Calculated properties

Ca1 N1 Rh1 in P4/mmm was studied in r2SCAN meta-GGA, where its states at the Fermi level equals 0.39 per eV per atom.
Within r2SCAN+rVV10, As substituting for Ga in Mo2GaC MAX phase in P63/mmc (1 in 8) is found to have a density of states within about 0.4 eV of the Fermi level of 0.513 states/eV per atom.